When hexagonal In3Ir2Ti3 (P-62m) is calculated with DFT-r2SCAN, the R(450 nm) is 50 %, the R(550 nm) is 54 %, the R(633 nm) is 58 % and the R(650 nm) is 59 %.